Calculated properties

r2SCAN run on Pd5Sb2Se2 (space group C2/m) finished: states at the Fermi level = 0.42 per eV per atom
HSE06+SOC run on BaZrO3 (barium zirconate) (space group Imma), electron carriers finished: Seebeck coefficient at 900 K (doping 1e+18 per cm³) = -689 μV/K, Seebeck coefficient at 900 K (doping 1e+19 per cm³) = -491 μV/K, Seebeck coefficient at 900 K (doping 1e+20 per cm³) = -297 μV/K, Seebeck coefficient at 900 K (doping 1e+21 per cm³) = -129 μV/K
r²SCAN shifted to the HSE06 gap run on Na2MnHfS4 (sodium manganese hafnium sulfide) (space group P2/m) finished: refractive index at long wavelengths = 2.42, electronic permittivity = 5.83, refractive index at 589 nm = 2.62, birefringence at long wavelengths = 0.252, birefringence at 589 nm = 0.432, onset of direct absorption at 1 per μm = 2.42 eV
a dielectric-dependent hybrid+SOC run on β-Al0.5Ga1.5O3/β-Al1.5In0.25Ga0.25O3 on β-Ga2O3(001) (remark: this method failed a lab check: barrier for holes) finished: hole barrier from the first layer into the second = 0.299 eV
r2SCAN run on RaMnS3 (radium manganese sulfide) (space group P63/mmc) finished: hole mass (in the ab plane) = 0.78 m_e, hole mass (along c) = 1.2 m_e
HSE06 run on Cu4NiSi2S7 (space group C2) finished: net moment = 0.14 μB per atom
r2SCAN run on intermetallic Hf2V3Pt (space group R-3m) finished: states at the Fermi level per eV per atom of its element (Hf 5d) = 0.39, states at the Fermi level per eV per atom of its element (V 3d) = 1.13, states at the Fermi level per eV per atom of its element (Pt 5d) = 0.29
r2SCAN run on AgAlTeS (space group I212121) finished: volume = 25.6 Å³ per atom
r²SCAN+rVV10 shifted to the HSE06 gap run on C3H2KN5O5 (space group P21/c) finished: onset of direct absorption at 1 per μm = 3.09 eV, calculated onset above band gap = 0.01 eV, direct absorption at 589 nm = 0.00 per μm, efficiency of an ideal solar cell 0.5 μm thick by direct absorption = 2.8 %
HSE06+SOC run on Ag2HgSnTe2S2 (space group C2), holes finished: highest power factor over relaxation time (with a coefficient of at least 100 microvolt per K, 300 K) = 6.4 ×10¹⁰ W/(m K² s)
r2SCAN run on La2GaAlN4 (lanthanum gallium aluminum nitride) (space group Pbca) finished: density = 6.17 g/cm³, cohesive energy = 5.37 eV/atom
r2SCAN run on Mg2HgZnS4 (magnesium mercury zinc sulfide) (space group R3m) finished: hole mass (harmonic mean over directions) = 0.501 m_e
PBE0 run on o-hafnium oxide (space group Pca21), Mg_Hf-Sr_Hf associate finished: binding energy (positive if they attract) (Mg_Hf(-2) + Sr_Hf(-2) → Mg_Hf–Sr_Hf(-4)) = -0.56 eV
r2SCAN run on intermetallic CuAg2 (space group P4/nmm) finished: mean Bader basin volume (Cu) = 12.2 Å³, mean Bader basin volume (Ag) = 16.9 Å³
r²SCAN+rVV10 run on La8GeSe4S3 (space group R-3m) finished: reflectance (450 nm) = 21 %, reflectance (550 nm) = 22 %, reflectance (633 nm) = 25 %, reflectance (650 nm) = 27 %
HSE06 run on (001) Bi2O(SO4)2 surface (space group P-1), O termination above O and O, from the bulk band edges finished: surface ionization energy = 8.62 eV